Task: estimate the Boltzmann equation in r²SCAN result for Ho3GaS6 (Cmc2_1).
Answer: off-diagonal share of κ_lat at 300 K with the r2SCAN meta-GGA 6.35 %, max-to-min anisotropy ratio of the phonon thermal conductivity at 300 K from r²SCAN BTE calculations 1.44, smallest eigenvalue of the κL tensor at 300 K (r2SCAN-BTE) 2.56 W/(m K), average frequency-normalised phonon broadening at 300 K at the r2SCAN level 1.6 % and BTE-calculated mean phonon thermal conductivity κph at 300 K using the r²SCAN functional 3.28 W/(m K)